| crystal | space group | theory | result |
|---|---|---|---|
| Ta3NbC4 | Pm-3m, no. 221 | PET-OMat-S (machine-learned potential) | conventional cell volume 90.20 Å³; number of formula units Z 1; volume per atom 11.27 Å³ |
| CsLiCl2 | C2/c, no. 15 | r2SCAN | conventional cell volume 959.7 Å³; number of formula units Z 8; volume per atom 29.99 Å³ |
| Cu3In2Ge | P6/mmm, no. 191 | MACE-MPA-0 (machine-learned potential) | unit cell volume (Z = 1) 109.9 Å³ |
| BaCu2Sb2Se6 | P-1, no. 2 | PBEsol | unit cell volume (11 atoms) 334.5 Å³ |
| GaAl2Sb3 | P3m1, no. 156 | PET-OMat-S (machine-learned potential) | conventional cell volume (Z = 1) 181.0 Å³; volume per atom 30.17 Å³ |
| CdMnP | P4/nmm | PBEsol | unit cell volume 87.94 Å³; number of formula units Z 2 |
| IrCu3 | C2/m, no. 12 | PBEsol | volume of the conventional unit cell 98.15 Å³; number of formula units Z 2; volume per atom 12.27 Å³ |
| CdZn3S2Te2 | Cmm2 | Stillinger-Weber (force field) | unit cell volume 405.1 Å³; number of formula units Z 2 |
| Cr2WRh9 | P-3m1, no. 164 | r2SCAN | unit cell volume 165.0 Å³; number of atoms in the cell 12 |
| Mg2Al5 | I4/mmm, no. 139 | PBEsol | cell volume V 247.9 Å³; number of formula units Z 2 |
| CuI3 | P-1 | r2SCAN+rVV10 | unit-cell volume 270.6 Å³; number of atoms in the cell 8; volume per atom 33.82 Å³ |
| LaCu2 | P6/mmm, no. 191 | PBEsol | cell volume (3 atoms) 59.25 Å³ |
| NdPt2 | Fd-3m | MACE-MPA-0 (a learned potential that was trained on PBE), at its own relaxed structure and not DFT's | cell volume V (Z = 8) 475.9 Å³ |
| Li4Ba2As3P | Amm2 | PET-OMAD-S (machine-learned potential) | cell volume (20 atoms) 417.4 Å³ |
| V2MoPd | P4/mmm, no. 123 | PET-MAD-S 1.6 (machine-learned potential) | cell volume V 57.17 Å³; number of formula units Z 1; volume per atom 14.29 Å³ |
| zincblende GaP | - | PET-OMAD-S (machine-learned potential) | cell volume V 160.9 Å³; number of formula units Z 4; volume per atom 20.11 Å³ |
| CaBe15Si16As32 | I-4, no. 82 | r2SCANh | cell volume (128 atoms) 2470 Å³; volume per atom 19.30 Å³ |
| SnNb2CGe2 | I-4m2, no. 119 | r2SCAN | cell volume 245.7 Å³; number of formula units Z 2 |
| rocksalt LaN | - | LDA | cell volume V 141.9 Å³; number of formula units Z 4 |
| Mn3WO6 | Pa-3, no. 205 | r2SCAN+U | cell volume V 1042 Å³; number of formula units Z 8 |
| HgBr | I4/mmm | r2SCAN+D3(BJ) | volume of the unit cell (8 atoms) 243.5 Å³ |
| chalcopyrite AgGaS2 | I-42d | PBEsol | unit cell volume (Z = 4) 334.8 Å³ |
| zircon-type TbPO4 | - | rVV10 | unit cell volume 298.3 Å³; number of formula units Z 4 |
| AlNbO4 | Cmmm, no. 65 | LDA | unit cell volume (Z = 2) 121.0 Å³ |